| Compound | Space group | Functional | Result |
|---|---|---|---|
| Si5C4Ge | No. 8 | PBEsol | cell volume V (20 atoms) 239.1 Å³ |
| TaVC2 | No. 187 | PBEsol | cell volume V 47.09 Å³; number of atoms in the cell 4; volume per atom 11.77 Å³ |
| Ca2InSn | No. 123 | OFR2 | cell volume V (4 atoms) 107.9 Å³ |
| FePtPdNi | No. 119 | PBEsol | cell volume V (8 atoms) 104.1 Å³ |
| Ag2Zn2AlGaSe6 | No. 1 | PBEsol | cell volume V 283.1 Å³; number of formula units Z 1 |
| In3GaAs4 | No. 156 | PBEsol | cell volume V 214.5 Å³; number of formula units Z 1 |
| Sr2Pt4Sn3As | No. 115 | r²SCAN | cell volume V 225.9 Å³; number of atoms in the cell 10 |
| Fe2O3 (iron sesquioxide) | No. 58 | r2SCAN+U | cell volume V 129.5 Å³; number of formula units Z 2 |